Simulation summary

With r2SCAN+rVV10 with HSE06 band edges, we obtain for Pnma TaVO5(010) on Fm-3m SrF2(111) a valence band discontinuity ΔE_v (positive if higher in TaVO5) of 1.69 eV and a conduction band discontinuity ΔE_c (positive if higher in TaVO5) of -3.88 eV.
Calculations on the Fm-3m PbSe(111)/P-3m1 SnSe2(0001) interface with r2SCAN+rVV10 with HSE06 band edges yield a valence band discontinuity ΔE_v (positive if higher in PbSe) of 1.28 eV and a conduction band discontinuity ΔE_c (positive if higher in PbSe) of 0.317 eV.
With r2SCAN+rVV10 with HSE06 band edges, we obtain for the R-3m CdCN2(01-12)/R-3m GeSb2Te4(0001) interface a valence band discontinuity ΔE_v (positive if higher in CdCN2) of -0.750 eV and a conduction band discontinuity ΔE_c (positive if higher in CdCN2) of 2.62 eV.
Calculations on the I41/amd LuPO4(100)/Fd-3m Si(111) interface with r2SCAN+rVV10 with HSE06 band edges yield a valence band discontinuity ΔE_v (positive if higher in LuPO4) of -4.82 eV and a conduction band discontinuity ΔE_c (positive if higher in LuPO4) of 2.36 eV.
With r2SCAN+rVV10 with HSE06 band edges, we obtain for R-3c IrF3(10-11) on P42/mnm SnO2(100) a valence band discontinuity ΔE_v (positive if higher in IrF3) of 1.65 eV and a conduction band discontinuity ΔE_c (positive if higher in IrF3) of 2.02 eV.
With r2SCAN+rVV10 with HSE06 band edges, we obtain for the I4/mmm BaO2(001)/Cmc21 ZrGeTe4(010) interface a valence band discontinuity ΔE_v (positive if higher in BaO2) of -1.15 eV and a conduction band discontinuity ΔE_c (positive if higher in BaO2) of 2.07 eV.
Calculations on the I-42d MgGeAs2(110)/I-42d AgGaSe2(110) interface with r2SCAN+rVV10 (remark: not checked against measurements) yield a valence band discontinuity ΔE_v (positive if higher in MgGeAs2) of 0.21 eV and a conduction band discontinuity ΔE_c (positive if higher in MgGeAs2) of 0.60 eV.
Calculations on I41/amd TbAsO4(100) on P-3m1 HfS2(0001) with r2SCAN+rVV10 with HSE06 band edges (remark: 4f levels left out) yield a valence band discontinuity ΔE_v (positive if higher in TbAsO4) of -1.98 eV and a conduction band discontinuity ΔE_c (positive if higher in TbAsO4) of 2.18 eV.
Calculations on P-3m1 TiS2(0001) on C2/m MnPS3(001) with r2SCAN+rVV10 with HSE06 band edges yield a valence band discontinuity ΔE_v (positive if higher in TiS2) of 0.58 eV and a conduction band discontinuity ΔE_c (positive if higher in TiS2) of -1.80 eV.
With r2SCAN+rVV10 with HSE06 band edges, we obtain for the P42/m La2Pd2O5(110)/P42/mnm MgF2(101) interface a valence band discontinuity ΔE_v (positive if higher in La2Pd2O5) of 4.70 eV and a conduction band discontinuity ΔE_c (positive if higher in La2Pd2O5) of -2.07 eV.
Calculations on I41/a CaZnF4(001) on R-3c InF3(10-14) with r2SCAN+rVV10 with HSE06 band edges yield a valence band discontinuity ΔE_v (positive if higher in CaZnF4) of -0.24 eV and a conduction band discontinuity ΔE_c (positive if higher in CaZnF4) of 1.15 eV.
With r2SCAN+rVV10 with HSE06 band edges, we obtain for the P63/mmc BN(0001)/P-3m1 CaMg2Sb2(10-11) interface a valence band discontinuity ΔE_v (positive if higher in BN) of -3.65 eV and a conduction band discontinuity ΔE_c (positive if higher in BN) of 0.691 eV.
With r2SCAN+rVV10 with HSE06 band edges, we obtain for the F-43m ZnSe(110)/P63/mmc WS2(0001) interface a valence band discontinuity ΔE_v (positive if higher in ZnSe) of -0.702 eV and a conduction band discontinuity ΔE_c (positive if higher in ZnSe) of 0.136 eV.
With r2SCAN+rVV10 with HSE06 band edges, we obtain for the P-4m2 InGaAs2(100) [zincblende (110)]/F-43m CdS(110) interface (remark: not checked against measurements) a valence band discontinuity ΔE_v (positive if higher in InGaAs2) of 1.44 eV and a conduction band discontinuity ΔE_c (positive if higher in InGaAs2) of -0.11 eV.
With r2SCAN+rVV10 with HSE06 band edges, we obtain for Pnna BiTaO4(010) on Pca21 ZrO2(210) a valence band discontinuity ΔE_v (positive if higher in BiTaO4) of 0.30 eV and a conduction band discontinuity ΔE_c (positive if higher in BiTaO4) of -0.98 eV.
With r2SCAN+rVV10 with HSE06 band edges, we obtain for P4/nmm SnO(001) on Ia-3 Lu2O3(100) a valence band discontinuity ΔE_v (positive if higher in SnO) of 2.29 eV and a conduction band discontinuity ΔE_c (positive if higher in SnO) of -3.19 eV.
With r2SCAN+rVV10 with HSE06 band edges, we obtain for the Ia-3 In2O3(100)/Aea2 Si2CN4(100) interface a valence band discontinuity ΔE_v (positive if higher in In2O3) of -0.387 eV and a conduction band discontinuity ΔE_c (positive if higher in In2O3) of -3.55 eV.
Calculations on the Ia-3 Gd2O3(110)/Fm-3m Xe(110) interface with r2SCAN+rVV10 with HSE06 band edges (remark: 4f levels left out) yield a valence band discontinuity ΔE_v (positive if higher in Gd2O3) of 2.43 eV and a conduction band discontinuity ΔE_c (positive if higher in Gd2O3) of 0.85 eV.
Calculations on the I-42d AgAlS2(101)/Imma Zn2SnO4(010) [spinel (110)] interface with r2SCAN+rVV10 with HSE06 band edges yield a valence band discontinuity ΔE_v (positive if higher in AgAlS2) of 0.942 eV and a conduction band discontinuity ΔE_c (positive if higher in AgAlS2) of 1.32 eV.
Calculations on the P21/c La2SiO5(100)/Pnma SrGd2O4(001) interface with r2SCAN+rVV10 with HSE06 band edges (remark: 4f levels left out) yield a valence band discontinuity ΔE_v (positive if higher in La2SiO5) of -0.96 eV and a conduction band discontinuity ΔE_c (positive if higher in La2SiO5) of 0.19 eV.
Calculations on the F-43m ZnTe(110)/F-43m AlSb(110) interface with r2SCAN+rVV10 yield a valence band discontinuity ΔE_v (positive if higher in ZnTe) of -0.34 eV.
Calculations on I-42d CuBS2(103) on Fddd RuAl2(111) with r2SCAN+rVV10 with HSE06 band edges yield a valence band discontinuity ΔE_v (positive if higher in CuBS2) of -1.89 eV and a conduction band discontinuity ΔE_c (positive if higher in CuBS2) of 0.25 eV.
Calculations on the F-43m AlAs(110)/I-42d CuInSe2(110) interface with DFT-HSE06 yield a valence band discontinuity ΔE_v (positive if higher in AlAs) of -0.26 eV.
Calculations on the I4/mmm Pr2O2Te(102)/P-3m1 AgScSe2(10-14) interface with r2SCAN+rVV10 with HSE06 band edges (remark: 4f levels left out) yield a valence band discontinuity ΔE_v (positive if higher in Pr2O2Te) of 0.131 eV and a conduction band discontinuity ΔE_c (positive if higher in Pr2O2Te) of 1.03 eV.